RhAgCu2 in P3m1 by GGA-PBEsol => volumetric mass density 10.49 g/cm^3, ⟨dNN⟩ 2.566 Å, lattice constant a 2.668 Å, c 8.677 Å, mean Rh-site bond distance (CN = 12) 2.694 Å
Cu in Fm-3m by GGA-PBEsol => volumetric mass density 9.302 g/cm^3, ⟨dNN⟩ 2.522 Å, lattice constant a 3.567 Å, mean Cu-site bond distance (CN = 12) 2.522 Å; vs measured: density 8960 kg/m³ (at STP), a = 3.61 Å (fcc, 298 K)